Computed values

PET-OMat-S (machine-learned potential) gives Sr<sub>3</sub>CrN<sub>3</sub> (space group P6<sub>3</sub>/m, no. 176) a conventional cell volume (Z = 2) of 284.0 Å³. PET-OMAD-S+D3(BJ) (machine-learned potential) gives CuP<sub>2</sub> (space group P2<sub>1</sub>/c, no. 14) a conventional cell volume of 179.9 Å³, a number of formula units Z of 4 and a volume per atom of 14.99 Å³. r2SCAN predicts that Sr<sub>2</sub>ZnPN (space group P2<sub>1</sub>/m, no. 11) has a conventional cell volume of 216.9 Å³, a number of formula units Z of 2 and a volume per atom of 21.69 Å³. r²SCAN+rVV10 predicts that AlSbO<sub>3</sub> (space group R-3, no. 148) has a conventional cell volume (hexagonal axes, 30 atoms) of 416.7 Å³. HSE06 gives CuGaSe<sub>2</sub> (space group P-4m2, no. 115) a conventional cell volume (Z = 1) of 88.44 Å³ and a volume per atom of 22.11 Å³. rev-vdW-DF2 gives CuSnF<sub>3</sub> (space group R3m, no. 160) a conventional cell volume (hexagonal axes, Z = 3) of 220.8 Å³ and a volume per atom of 14.72 Å³. r2SCAN gives Cu3Au-type ZnPt<sub>3</sub> a conventional cell volume (4 atoms) of 59.10 Å³. SevenNet-l3i5 (machine-learned potential) predicts that orthorhombic CrB has a conventional cell volume of 67.05 Å³, a number of formula units Z of 4 and a volume per atom of 8.382 Å³. rev-vdW-DF2 predicts that PdPt<sub>2</sub>RhSe<sub>4</sub>I<sub>2</sub>F<sub>2</sub> (space group P1, no. 1) has a conventional cell volume (12 atoms) of 289.7 Å³ and a volume per atom of 24.14 Å³. PBE0 predicts that chalcopyrite AgGaSe2 (space group I-42d) has a conventional cell volume (Z = 4) of 401.1 Å³. r2SCAN gives Na<sub>2</sub>AgCd<sub>2</sub>O<sub>2</sub>F<sub>3</sub> (space group P4/nmm, no. 129) a conventional cell volume (20 atoms) of 264.4 Å³. r2SCAN gives Mg<sub>3</sub>Au<sub>4</sub>Ga<sub>7</sub> (space group C2/m, no. 12) a conventional cell volume of 508.2 Å³ and a number of atoms in the cell of 28. rVV10 gives Pb2LaTaO6 (space group Pmm2) a conventional cell volume (Z = 1) of 177.1 Å³ and a volume per atom of 17.71 Å³. r2SCAN gives SrTiNb2N5 (space group P21/c) a conventional cell volume (36 atoms) of 476.3 Å³. r2SCAN predicts that CrNi<sub>6</sub>Rh (space group P-6m2, no. 187) has a conventional cell volume (Z = 1) of 91.20 Å³. PBEsol predicts that NaRhPtBi (space group F-43m, no. 216) has a conventional cell volume (Z = 4) of 283.3 Å³.